monoclinic K2Pt(NO2)3Cl3 in P2_1/m / HSE / electronic permittivity 2.88 / refractive index 1.70 / birefringence 0.079 / reflectance below the gap 0.067 / electronic polarisability 24.7 Å³ per formula unit; vs expt.: K2Pt(NO2)3Cl3 (phase not stated): refractive index = 1.74 (single crystal, least principal value, isomer with all NO2 trans to Cl)